DFT results

r²SCAN+rVV10 gives Cu2Hg2SiSe5 [C2] a unit-cell volume (40 atoms) of 940.0 Å³.

PET-MAD-S 1.6 (machine-learned potential) gives Cu₂NaKTeSe [P3̄m1] a unit-cell volume of 289.1 Å³ and a number of formula units Z of 2.

PBEsol gives Pd₃Ge₄ [R3̄m] a unit-cell volume (hexagonal axes, Z = 3) of 359.9 Å³ and a volume per atom of 17.14 Å³.

r²SCAN predicts that HgGeS [Pmn2₁] has a unit-cell volume (6 atoms) of 153.2 Å³.